DFT results

La5Ag4Al (P4/mmm, No. 123) / r²SCAN / unit cell volume (Z = 1): 277.7 Å³
CaMn2P2 (P-3m1, No. 164) / r²SCAN / cell volume V: 97.65 Å³ / number of formula units Z: 1
WMoGeSi3 (P4mm, No. 99) / SevenNet-l3i5 (machine-learned potential) / unit-cell volume: 84.85 Å³ / number of formula units Z: 1 / volume per atom: 14.14 Å³
LuIn3C3 (P63/mmc, No. 194) / PET-OMat-S (machine-learned potential) / conventional cell volume (Z = 2): 228.0 Å³ / volume per atom: 16.29 Å³
Sn3Si11 (I-4m2) / r²SCAN / volume of the unit cell: 642.4 Å³ / number of atoms in the cell: 28
HfSH2 (R3m, No. 160) / PET-OMAD-S (machine-learned potential) / unit cell volume (hexagonal axes, 12 atoms): 127.4 Å³
AuIn2 (P21/m, No. 11) / r²SCAN / volume of the unit cell: 269.8 Å³ / number of formula units Z: 4
KGaC (P63/mmc, No. 194) / SG4 / unit-cell volume (6 atoms): 106.5 Å³
Sr4As2ClBr (P1) / MACE-MPA-0 (machine-learned potential) / cell volume (24 atoms): 793.0 Å³
ReBr2Cl2 (Cmmm, No. 65) / r2SCAN+rVV10 / unit cell volume (Z = 4): 502.0 Å³
La2GeI2 (R-3m) / MACE-MPA-0+D3(BJ) (machine-learned potential) / cell volume V (hexagonal axes): 541.6 Å³ / number of formula units Z: 3
dolomite-type SrMgC2O6 / PBEsol / cell volume V (hexagonal axes): 342.7 Å³ / number of atoms in the cell: 30